PBEsol run on orthorhombic Fe3Ni in Immm, pressurized to 4 GPa finished: mean atomic volume = 10.8 Å³ per atom
HSE06 + spin-orbit coupling run on rhombohedral ZnSnAs2 in R3m, n-type conduction finished: thermoelectric power at 600 K and a carrier density of 1e+18 cm⁻³ = -63 uV/K, thermoelectric power at 600 K and a carrier density of 1e+19 cm⁻³ = -125 uV/K, thermoelectric power at 600 K and a carrier density of 1e+20 cm⁻³ = -120 uV/K